compound & space group & functional & result \\
\hline
Hg₄SeTe₂S & Aem2 & DFT (PBEsol) & unit cell volume 983.2 Å³; number of formula units Z 4 \\
aluminum nitride (AlN) & - & DFT (r2SCAN) & conventional cell volume 41.60 Å³; number of atoms in the cell 4; volume per atom 10.40 Å³ \\
InAl2Ga2BP6 & Cm & DFT (PBEsol) & volume of the conventional unit cell (24 atoms) 468.4 Å³; volume per atom 19.52 Å³ \\
La₃Y₃P₂As₄ & C2 & DFT (PBEsol) & volume of the conventional unit cell 612.2 Å³; number of formula units Z 2 \\
Na₂ZnGe (sodium zinc germanide) & Cmcm & DFT (r2SCAN) & unit-cell volume 365.1 Å³; number of atoms in the cell 16 \\
ordered Ga₀.₅Al₀.₅P & R3m & PET-OMat-S (machine-learned potential) & unit cell volume (hexagonal axes, 12 atoms) 250.5 Å³ \\
Y2Ge2O7 & C2/m & hybrid DFT (HSE06) & unit cell volume (22 atoms) 309.8 Å³ \\
lead(IV) sulfide (PbS₂) & Fm3̄m & DFT (r2SCAN) & cell volume (Z = 4) 304.4 Å³ \\